Compound & Space group & Functional & Result \\
\hline
C16 Zr2Ni & I4/mcm & r²SCAN & interband ε2 (3 eV) 16; interband ε2 (5 eV) 8.4 \\
La2Ag6Zn3 & P-62m & r²SCAN & interband ε2 (3 eV) 7.7; interband ε2 (5 eV) 6.4 \\
TiPd15Sn4 & P4/mmm & r²SCAN & interband ε2 (0.5 eV) 52; interband ε2 (0.75 eV) 48; interband ε2 (1 eV) 46; interband ε2 (1.25 eV) 51; interband ε2 (1.5 eV) 48; interband ε2 (2 eV) 36 \\
Y3GeS2 & Immm & r²SCAN & interband ε2 (0.5 eV) 8.9; interband ε2 (0.75 eV) 4.8; interband ε2 (1 eV) 3.2; interband ε2 (1.25 eV) 3.4; interband ε2 (1.5 eV) 3.9; interband ε2 (2 eV) 7.1 \\
BaZn4Sn3 & P4/mmm & r²SCAN & interband ε2 (3 eV) 22; interband ε2 (5 eV) 4.9 \\
TmPdGa2 & Cmcm & r²SCAN & interband ε2 (3 eV) 11; interband ε2 (5 eV) 10 \\
ScNi4Ir & F-43m & r²SCAN & interband ε2 (3 eV) 14; interband ε2 (5 eV) 6.8 \\
SrGaSn2 & C2/c & r²SCAN & interband ε2 (3 eV) 14; interband ε2 (5 eV) 5.3 \\
Ho2Ni2In & Cmmm & r²SCAN & interband ε2 (0.5 eV) 66; interband ε2 (0.75 eV) 46; interband ε2 (1 eV) 28; interband ε2 (1.25 eV) 23; interband ε2 (1.5 eV) 23; interband ε2 (2 eV) 15 \\
Pt6CuZn5 & Immm & r²SCAN & interband ε2 (3 eV) 11; interband ε2 (5 eV) 6.2 \\
VRu2Ir & P1 & r²SCAN & interband ε2 (3 eV) 34; interband ε2 (5 eV) 10 \\
Au8Sn2Bi & C2/m & r²SCAN & interband ε2 (3 eV) 9.4; interband ε2 (5 eV) 5.2 \\
W7Mo5 & C2/m & r²SCAN & interband ε2 (0.5 eV) 23; interband ε2 (0.75 eV) 25; interband ε2 (1 eV) 21; interband ε2 (1.25 eV) 18; interband ε2 (1.5 eV) 20; interband ε2 (2 eV) 29 \\
Pd4CuAl & Cmmm & r²SCAN & interband ε2 (0.5 eV) 46; interband ε2 (0.75 eV) 30; interband ε2 (1 eV) 32; interband ε2 (1.25 eV) 27; interband ε2 (1.5 eV) 21; interband ε2 (2 eV) 15 \\
La5AuSn2 & Pbam & r²SCAN & interband ε2 (0.5 eV) 62; interband ε2 (0.75 eV) 47; interband ε2 (1 eV) 30; interband ε2 (1.25 eV) 28; interband ε2 (1.5 eV) 23; interband ε2 (2 eV) 16 \\
Ti6CO2N3 & C2/m & r²SCAN & interband ε2 (0.5 eV) 83; interband ε2 (0.75 eV) 55; interband ε2 (1 eV) 51; interband ε2 (1.25 eV) 33; interband ε2 (1.5 eV) 19; interband ε2 (2 eV) 8.7 \\